Computed values

H₄FeO₂Cl₂ (space group No. 12), -1.5% uniaxial strain parallel to [001] | B3LYP | largest spin moment on one atom: 3.634 μB
EuFCl (space group P4/nmm), +2% uniaxial strain along [001], other dimensions held | PBEsol+SOC | largest spin moment on one atom: 6.642 μB | largest orbital moment on one atom, in size: 0.052 μB
Ta₂VScO₈ (space group No. 3) | r2SCAN meta-GGA | largest spin moment on one atom: 1.828 μB
V2Bi5O12 (space group C2/m), spins alternating (110) planes | DFT (PBEsol) | largest spin moment on one atom: 0.490 μB | energy relative to the ferromagnetic start: -11.32 meV per V atom
IrCs₂Br₅ (space group No. 123) | HSE12s (remark: doubtful) | largest spin moment on one atom: 0.004 μB
ScGd₃C (space group No. 221) | sX-LDA | largest spin moment on one atom: 7.230 μB
Al₂FeLiO₆ (space group No. 12), (010) facet, 16.8 Å thin film | r2SCAN+rVV10 (remark: not the ground state) | largest spin moment on one atom: 2.545 μB
AlAg₂Co₃ (space group No. 12), (100) facet, 16.2 Å thin film | WC | largest spin moment on one atom: 1.707 μB
InCuCo₄ (space group No. 216), parallel spins | HSE06 hybrid DFT | largest spin moment on one atom: 1.874 μB
2H-vanadium disulfide | HSE06+D3(BJ) | largest spin moment on one atom: 1.021 μB
Na2AuCoO4 (space group Pm), +2% biaxial strain in the (100) plane | DFT (PBEsol) | largest spin moment on one atom: 1.498 μB | energy relative to the unstrained cell: 2.697 meV/atom | mean in-plane stress, positive in tension: 1.750 GPa
RuRb₄O₄ (space group No. 12), sheared by +3.38% between the [100] and [010] axes | HSE06 hybrid DFT | largest spin moment on one atom: 1.143 μB | energy relative to the unstrained cell: 0.511 meV/atom | shear stress: 0.220 GPa